Within r2SCAN, a-Mo₆₀B₄₀ (at.%) (remark: a learned potential made the glass; not converged) is found to have a Seebeck coefficient (300 K) of -2.8 μV/K.
Within r2SCAN, La₅₀Ni₄₄P₆ metallic glass (remark: a learned potential made the glass; not converged) is found to have a Seebeck coefficient (300 K) of -3.0 μV/K.